{"compound": "Cd0.4375Mg0.5625Se/In0.4375Al0.5625As heterojunction on InP(110)", "method": "HSE06 with spin–orbit coupling", "hole barrier from the first layer into the second [eV]": -1.097, "theoretical first layer's gap [eV]": 2.458, "theoretical second layer's gap [eV]": 1.497}
{"compound": "tetragonal MnBeZn2O4", "space_group": "#121", "system": "on the lattice of MgBeZn2O4", "method": "PBE0", "lowest optical phonon at the zone centre (negative if imaginary) [cm⁻¹]": 147.0}